DFT results

Q: What does r²SCAN give for Au₆GaSn₂ in C2/m?
A: The Sn 5s PDOS per atom integrated over occupied states is 1.7, the occupied Sn 5s band center relative to the Fermi level is -7.07 eV, the Sn 5p PDOS per atom integrated over occupied states is 2.5 and the occupied Sn 5p band center relative to the Fermi level is -3.51 eV.

Q: What does r²SCAN give for Mg₇Ga₄ in P6̄m2?
A: The bare plasma frequency ωpl is 5.34 eV, the √⟨v_F²⟩ is 8.88 ×10⁵ m/s, the ρ0 × λ is 17.0 ×10⁻¹⁶ Ω m², the min. plasma freq. is 3.95 eV, the maximum plasma frequency is 7.38 eV and the ρλ product along the best axis is 10.4 ×10⁻¹⁶ Ω m².

Q: What does r²SCAN with HSE06 band edges give for N on the O site (N_O) in gamma-Ca₂SiO₄ in Pnma (Wyckoff site 4c, atomic coordinates 0.41, 0.25, 0.25)?
A: The luminescence band width at room temperature for capture of an electron by the defect with charge 0 is 0.74 eV.

Task: estimate the MACE-MPA-0 (machine-learned potential) result for a neutral Ru vacancy defect (Vac_Ru) (14-fold site) in Ru₃IrCu₂Al₆ in P4/mmm (48-atom supercell, elemental reference states).
Answer: formation enthalpy 1.47 eV

Q: What does r²SCAN give for CaMg₄Sn₂ in P4₂/mnm?
A: The real relative permittivity (n² − k²) at 633 nm is 5.2 and the optical dielectric constant (imaginary part, 633 nm) is 27.

Q: What does r²SCAN give for Gd2Si2O7 in Pnma?
A: The ΔHf is -3.44 eV/atom.

Task: estimate the r²SCAN result for Y₂Ni₄AuAs₃ in P4̄m2.
Answer: Y-4d N(EF) per eV per Y atom 0.56, Ni-3d N(EF) per eV per Ni atom 0.67, Au-5d N(EF) per eV per Au atom 0.13, As-4s N(EF) per eV per As atom 0.028 and As-4p N(EF) per eV per As atom 0.32

Task: estimate the r²SCAN+rVV10 result for Rb2NpPuSe4 in P2/m.
Answer: ΔE_hull 0.0 meV atom⁻¹, atomization energy per atom 4.45 eV/atom, ρ 6.30 g/cm³ and ΔEf with SOC -1.753 eV/atom